{"formula": "MnRhP2", "sg": "Pmc21", "xc": "r2SCAN", "energy above the hull (EAH) [meV atom⁻¹]": 72, "cohesive energy (E_coh) [eV atom⁻¹]": 4.49, "N(EF) [per eV per atom]": 0.38, "bare Sommerfeld coefficient [mJ/(mol K²)]": 3.60, "density ρ [g cm⁻³]": 6.81}
{"formula": "TlCuAmSe3", "sg": "Cmcm", "xc": "r²SCAN+rVV10", "energy above the hull (EAH) [meV atom⁻¹]": 23, "cohesive energy (E_coh) [eV atom⁻¹]": 3.82, "N(EF) [per eV per atom]": 0.48, "bare Sommerfeld coefficient [mJ/(mol K²)]": 6.84, "density ρ [g cm⁻³]": 8.09, "heat of formation with spin-orbit effects included [eV atom⁻¹]": -0.957}
{"formula": "Y4FeAu", "sg": "C2/c", "xc": "r2SCAN", "energy above the hull (EAH) [meV atom⁻¹]": 125, "cohesive energy (E_coh) [eV atom⁻¹]": 4.33, "N(EF) [per eV per atom]": 0.74, "bare Sommerfeld coefficient [mJ/(mol K²)]": 10.44, "density ρ [g cm⁻³]": 6.34, "heat of formation with spin-orbit effects included [eV atom⁻¹]": -0.248}
{"formula": "Sc5Nb", "sg": "Cmmm", "xc": "r2SCAN", "energy above the hull (EAH) [meV atom⁻¹]": 118, "cohesive energy (E_coh) [eV atom⁻¹]": 4.31, "N(EF) [per eV per atom]": 1.09, "bare Sommerfeld coefficient [mJ/(mol K²)]": 15.36, "density ρ [g cm⁻³]": 3.78}
{"formula": "Sc2AsSe", "sg": "P63/mmc", "xc": "r2SCAN", "energy above the hull (EAH) [meV atom⁻¹]": 0.0, "cohesive energy (E_coh) [eV atom⁻¹]": 5.13, "N(EF) [per eV per atom]": 0.53, "bare Sommerfeld coefficient [mJ/(mol K²)]": 5.04, "density ρ [g cm⁻³]": 4.91}
{"formula": "Sc3MnPt4", "sg": "P4/mmm", "xc": "r2SCAN", "energy above the hull (EAH) [meV atom⁻¹]": 30, "cohesive energy (E_coh) [eV atom⁻¹]": 5.91, "N(EF) [per eV per atom]": 0.50, "bare Sommerfeld coefficient [mJ/(mol K²)]": 9.36, "density ρ [g cm⁻³]": 11.81, "heat of formation with spin-orbit effects included [eV atom⁻¹]": -1.126}
{"formula": "FeIr4Zn2Ge", "sg": "P4/mmm", "xc": "r2SCAN", "energy above the hull (EAH) [meV atom⁻¹]": 7, "cohesive energy (E_coh) [eV atom⁻¹]": 5.26, "N(EF) [per eV per atom]": 0.17, "bare Sommerfeld coefficient [mJ/(mol K²)]": 3.20, "density ρ [g cm⁻³]": 15.72, "heat of formation with spin-orbit effects included [eV atom⁻¹]": -0.234}
{"formula": "Nb2MnIr5", "sg": "Amm2", "xc": "r2SCAN", "energy above the hull (EAH) [meV atom⁻¹]": 7, "cohesive energy (E_coh) [eV atom⁻¹]": 7.07, "N(EF) [per eV per atom]": 0.37, "bare Sommerfeld coefficient [mJ/(mol K²)]": 7.04, "density ρ [g cm⁻³]": 16.83, "heat of formation with spin-orbit effects included [eV atom⁻¹]": -0.606}
{"formula": "Ir3CuZn4", "sg": "I4/mmm", "xc": "r2SCAN", "energy above the hull (EAH) [meV atom⁻¹]": 27, "cohesive energy (E_coh) [eV atom⁻¹]": 4.10, "N(EF) [per eV per atom]": 0.32, "bare Sommerfeld coefficient [mJ/(mol K²)]": 5.92, "density ρ [g cm⁻³]": 14.06, "heat of formation with spin-orbit effects included [eV atom⁻¹]": -0.194}
{"formula": "Nd2Pd3Ge5", "sg": "Ibam", "observed": "density 8.601 g/cm³ (U2Co3Si5 type, single crystal, X-ray density, single-crystal X-ray diffraction)", "xc": "r2SCAN", "energy above the hull (EAH) [meV atom⁻¹]": 0.0, "N(EF) [per eV per atom]": 0.29, "bare Sommerfeld coefficient [mJ/(mol K²)]": 6.9, "density ρ [g cm⁻³]": 8.46}
{"formula": "KCu2PdBr8", "sg": "P-1", "xc": "r²SCAN+rVV10", "energy above the hull (EAH) [meV atom⁻¹]": 93, "cohesive energy (E_coh) [eV atom⁻¹]": 2.71, "N(EF) [per eV per atom]": 0.33, "bare Sommerfeld coefficient [mJ/(mol K²)]": 9.2, "density ρ [g cm⁻³]": 4.34}
{"formula": "V4GeC2Sb", "sg": "P-6m2", "xc": "r2SCAN", "energy above the hull (EAH) [meV atom⁻¹]": 86, "cohesive energy (E_coh) [eV atom⁻¹]": 5.47, "N(EF) [per eV per atom]": 0.46, "bare Sommerfeld coefficient [mJ/(mol K²)]": 8.56, "density ρ [g cm⁻³]": 6.91, "heat of formation with spin-orbit effects included [eV atom⁻¹]": -0.427}
{"formula": "La8Ge5As", "sg": "I-4", "xc": "r2SCAN", "energy above the hull (EAH) [meV atom⁻¹]": 6, "cohesive energy (E_coh) [eV atom⁻¹]": 4.91, "N(EF) [per eV per atom]": 0.80, "bare Sommerfeld coefficient [mJ/(mol K²)]": 26.3, "density ρ [g cm⁻³]": 6.26}
{"formula": "Fe3W(PO4)6", "sg": "R3", "xc": "r²SCAN+U", "energy above the hull (EAH) [meV atom⁻¹]": 83, "N(EF) [per eV per atom]": 0.18, "bare Sommerfeld coefficient [mJ/(mol K²)]": 14.6, "density ρ [g cm⁻³]": 3.36, "Fermi-level density of states g(EF) in the presence of SOC [per eV per atom]": 0.18}
{"formula": "La2MgInN", "sg": "P4/mmm", "xc": "r2SCAN", "energy above the hull (EAH) [meV atom⁻¹]": 66, "cohesive energy (E_coh) [eV atom⁻¹]": 4.22, "N(EF) [per eV per atom]": 0.25, "bare Sommerfeld coefficient [mJ/(mol K²)]": 3.00, "density ρ [g cm⁻³]": 5.95}
{"formula": "Ti6NiC4", "sg": "Cmcm", "xc": "r2SCAN", "energy above the hull (EAH) [meV atom⁻¹]": 18, "cohesive energy (E_coh) [eV atom⁻¹]": 6.60, "N(EF) [per eV per atom]": 0.31, "bare Sommerfeld coefficient [mJ/(mol K²)]": 8.0, "density ρ [g cm⁻³]": 5.14}
{"formula": "Pd3Pt2Zn2", "sg": "C2/m", "xc": "r2SCAN", "energy above the hull (EAH) [meV atom⁻¹]": 49, "cohesive energy (E_coh) [eV atom⁻¹]": 4.17, "N(EF) [per eV per atom]": 0.54, "bare Sommerfeld coefficient [mJ/(mol K²)]": 8.96, "density ρ [g cm⁻³]": 13.69, "heat of formation with spin-orbit effects included [eV atom⁻¹]": -0.357}
{"formula": "VBi", "sg": "Pmma", "xc": "r²SCAN+rVV10", "energy above the hull (EAH) [meV atom⁻¹]": 84, "cohesive energy (E_coh) [eV atom⁻¹]": 3.69, "N(EF) [per eV per atom]": 0.45, "bare Sommerfeld coefficient [mJ/(mol K²)]": 2.12, "density ρ [g cm⁻³]": 9.42, "heat of formation with spin-orbit effects included [eV atom⁻¹]": 0.084}
{"formula": "orthorhombic BiMnO3", "observed": "BiMnO3 (perovskite): density 8.43 g/cm³ (from unit-cell volume)", "xc": "r2SCAN", "energy above the hull (EAH) [meV atom⁻¹]": 46, "cohesive energy (E_coh) [eV atom⁻¹]": 4.47, "N(EF) [per eV per atom]": 0.14, "bare Sommerfeld coefficient [mJ/(mol K²)]": 1.65, "density ρ [g cm⁻³]": 8.73, "heat of formation with spin-orbit effects included [eV atom⁻¹]": -1.564}
{"formula": "Sr6P3O", "sg": "Cmc21", "xc": "r²SCAN+rVV10", "energy above the hull (EAH) [meV atom⁻¹]": 93, "cohesive energy (E_coh) [eV atom⁻¹]": 4.01, "N(EF) [per eV per atom]": 0.23, "bare Sommerfeld coefficient [mJ/(mol K²)]": 5.5, "density ρ [g cm⁻³]": 3.42}
{"formula": "Ca2Ag4Zn3Al", "sg": "P-4m2", "xc": "r2SCAN", "energy above the hull (EAH) [meV atom⁻¹]": 55, "cohesive energy (E_coh) [eV atom⁻¹]": 2.57, "N(EF) [per eV per atom]": 0.46, "bare Sommerfeld coefficient [mJ/(mol K²)]": 10.9, "density ρ [g cm⁻³]": 6.02}
{"formula": "Ti2VB2", "sg": "Immm", "xc": "r2SCAN", "energy above the hull (EAH) [meV atom⁻¹]": 99, "cohesive energy (E_coh) [eV atom⁻¹]": 5.93, "N(EF) [per eV per atom]": 0.58, "bare Sommerfeld coefficient [mJ/(mol K²)]": 6.80, "density ρ [g cm⁻³]": 4.96}
{"formula": "CaRuZn", "sg": "Imma", "xc": "r2SCAN", "energy above the hull (EAH) [meV atom⁻¹]": 0.0, "cohesive energy (E_coh) [eV atom⁻¹]": 3.47, "N(EF) [per eV per atom]": 0.53, "bare Sommerfeld coefficient [mJ/(mol K²)]": 3.72, "density ρ [g cm⁻³]": 6.36}
{"formula": "Y2CuAgGa2", "sg": "P3m1", "xc": "r2SCAN", "energy above the hull (EAH) [meV atom⁻¹]": 29, "cohesive energy (E_coh) [eV atom⁻¹]": 4.00, "N(EF) [per eV per atom]": 0.38, "bare Sommerfeld coefficient [mJ/(mol K²)]": 5.34, "density ρ [g cm⁻³]": 6.71}